| crystal | symmetry | functional | bulk modulus [GPa] |
|---|---|---|---|
| CuCd₂InS₄ | I4̄2m | DFT-r2SCAN | 66 |
| CuZn₂MnSe₄ | I4̄2m | DFT-r2SCAN | 63 |
| Sr₃Cr₂O₆ | I4/mmm | r2SCAN+U | 126 |
| lomonosovite (Na₅Ti₂Si₂O₉(PO₄)) | - | DFT-r2SCAN | 94 |
| LaZn₂Ge₂ | I4/mmm | DFT-r2SCAN | 79 |
| La2YCu9 | R-3m | DFT-r2SCAN | 97 |
| ThNiIn | P-62m | DFT-r2SCAN | 103 |
| Cs2AgCrTe4 | Fddd | r2SCAN+rVV10 | 16 |
| CsRb₂Na₃Sb₂ | R3̄m | DFT-PBEsol | 11 |
| LiHfIrSn | F4̄3m | DFT (LDA) | 179 |
| Mg2PdAl | P63/mmc | HISS | 80 |
| Sc₂SiTe | R3̄m | PET-OMat-S (machine-learned potential) | 66 |